Simulation summary

PbSnTe2 in R3m
functional: r2SCAN+rVV10
phonon entropy S_ph(50 K): 49.6 J/(mol K)
phonon entropy S_ph(100 K): 104.4 J/(mol K)
phonon entropy S_ph(200 K): 169.2 J/(mol K)
phonon entropy S_ph(298 K): 208.4 J/(mol K)
phonon entropy S_ph(600 K): 277.6 J/(mol K)
phonon entropy S_ph(1000 K): 328.4 J/(mol K)